Simulation summary

| Crystal | Space group | Case | Theory | WF [eV] |
|---|---|---|---|---|
| La₄AuBr₅ | C2/m, No. 12 | (010) slab, film 4.1 angstroms in thickness | DFT (PBEsol) | 2.94 |